Calculated properties

LaFe2GeSi [I4mm, No. 107]
functional: r2SCAN
La 5d projected DOS at the Fermi level (states/eV per La atom): 0.32
La 4f projected DOS at the Fermi level (states/eV per La atom): 0.059
Fe 3d projected DOS at the Fermi level (states/eV per Fe atom): 0.64
Ge 4s projected DOS at the Fermi level (states/eV per Ge atom): 0.016
Ge 4p projected DOS at the Fermi level (states/eV per Ge atom): 0.16
Si 3p projected DOS at the Fermi level (states/eV per Si atom): 0.16

CsAuF6 (cesium hexafluoroaurate) [R-3, No. 148], (10-10) facet, F termination above a half layer of F and F, from the bulk band edges
functional: HSE06
surface ionization energy: 10.5 eV

MnRh3Sb4 [P21/c]
functional: r2SCAN+rVV10
largest site-resolved magnetic moment: 3.58 μB
saturation magnetization: 0.00 T
Fermi-level spin polarization magnitude: 0.00 %
energy change from FM to the most stable non-FM ordering: -17 meV per magnetic atom

chalcostibite CuSbS2 [Pnma], +3% uniaxial strain along [100]
functional: r2SCAN
E_strained − E_unstrained: 5.695 meV atom⁻¹
applied uniaxial stress (σ > 0 for tension): 2.861 GPa

ordered GaSb0.5P0.5 [I-42d, No. 122], holes
functional: r2SCAN+SOC
remark: The undoped crystal's own electrons and holes change the coefficient by 10 μV/K or more up to 10¹⁸ per cm³ at 900 K, and the second set's often at heavier doping and lower temperature too. Those values hang on the gap, and on giving electrons and holes the same relaxation time. r2SCAN usually makes a gap too narrow. HSE06 gives these bands a gap of 1.53 eV
thermopower at 300 K for a doping level of 1e+18 cm⁻³: 393 μV/K
thermopower at 300 K for a doping level of 1e+19 cm⁻³: 220 μV/K
thermopower at 300 K for a doping level of 1e+20 cm⁻³: 98 μV/K
thermopower at 300 K for a doping level of 1e+21 cm⁻³: 38 μV/K

TeAsCl [P6_3mc, No. 186]
functional: r2SCAN+D3(BJ)
calculated direct band gap: 1.319 eV

tungsten titanium oxide (WTiO4) [P2_12_12, No. 18], (100) facet, 11.6 Å thick
functional: SevenNet-l3i5 (machine-learned potential)
surface energy: 1.2 J/m²

mercury indium zirconium chloride (Hg2In2ZrCl6) [C2/m, No. 12]
functional: r2SCAN+rVV10
mean Bader basin volume V_Bader of Hg: 36.0 Å^3
mean Bader basin volume V_Bader of In: 28.9 Å^3
mean Bader basin volume V_Bader of Zr: 11.6 Å^3
mean Bader basin volume V_Bader of Cl: 29.4 Å^3